Calculations on orthorhombic Ca3AlN3 (Cmcm, #63) with r2SCAN yield a b-axis hole effective mass of 0.65 m0, a hole effective mass along [001] of 1.1 m0 and an effective mass of holes in the a direction of 4.6 m0.
Calculations on monoclinic Sr2LaInTe4 (P2/m, #10) with r2SCAN+rVV10 yield a hole effective mass at 10° from the normal to the ab plane of 0.30 m0, a b-axis hole effective mass of 0.51 m0 and an effective mass of holes at 10° to the a-axis of 1.3 m0.
Calculations on VP2O7 (P21) with r2SCAN+U yield an effective hole mass along a direction tilted 18° from the normal to the b–c plane of 4.0 m0, a b-axis hole effective mass of 4.8 m0 and a hole effective mass at 18 degrees from the crystallographic c direction of 7.8 m0.
With r2SCAN+rVV10, we obtain for monoclinic BeIn2Br4 (P21/m, #11) an effective mass of holes at 6° to the a-axis of 0.58 m0, a hole effective mass at 6° from the normal to the ab plane of 2.3 m0 and a b-axis hole effective mass of 4.2 m0.